Hf8C3N4 (C2/m, #12); r2SCAN; magnetic moment per formula unit 0.00 μB
BaHf(BO3)2 (R-3c, #167); PBEsol; magnetic moment per formula unit 0.00 μB
SrCaCu (Fmmm, #69); PBE; magnetic moment per formula unit 0.00 μB
ZnSi36C36 (P-3m1, #164); HSE06; magnetic moment per formula unit 0.00 μB
double perovskite Ba2CaReO6 (I4/m, #87); PBE; magnetic moment per formula unit 0.00 μB
Ti2ZrMoSe8 (C2/m); vdW-DF-C09 (remark: another spin order may be lower); magnetic moment per formula unit 1.15 μB
V2CH (R-3m, #166); r2SCAN; magnetic moment per formula unit 0.00 μB
HfZr2S (P4_2/n, #86); r2SCAN; magnetic moment per formula unit 0.00 μB
RuIrO3 (P-1, #2); r2SCAN; magnetic moment per formula unit 0.02 μB
Y5Zn2 (C2/c, #15); r2SCAN; magnetic moment per formula unit 0.59 μB
L12-ordered CoNi3; PBEsol (remark: doubtful); magnetic moment per formula unit 3.48 μB
CaS·2H2O (P4mm, #99); r2SCAN+rVV10; magnetic moment per formula unit 0.00 μB
Pt5Co2Sn (I4/mmm, #139); PBEsol (remark: another spin order may be lower); magnetic moment per formula unit 4.58 μB
ZrCd (P4/mmm); r2SCAN (remark: the magnetic order is undecided); magnetic moment per formula unit 0.00 μB
K2GaCoO4 (Pm, #6); r2SCAN+rVV10; magnetic moment per formula unit 0.00 μB
RhO(OH) (Pmn2_1, #31); r2SCAN; magnetic moment per formula unit 0.00 μB
PbFe4As10O22 (P-1, #2); HSE06 (remark: not the ground state); magnetic moment per formula unit 20.00 μB
Mn2Fe2PtNi3 (C2/m, #12); WC; magnetic moment per formula unit 0.00 μB
half-Heusler NiMnSb; PBE; magnetic moment per formula unit 4.00 μB
Li4V5Cr3O16 (Cm, #8); PBE+U (remark: another spin order may be lower); magnetic moment per formula unit 15.01 μB
Sr2Bi4Ti5O18 (Aea2, #41); HSE06; magnetic moment per formula unit 0.00 μB
Cs3Hg2Cl7 (I4/mmm); r2SCAN+rVV10; magnetic moment per formula unit 0.00 μB
ZnBe3Te4 (P-43m, #215); r2SCAN; magnetic moment per formula unit 0.00 μB
L12 CrPd3; HSE06 (remark: not the ground state); magnetic moment per formula unit 3.52 μB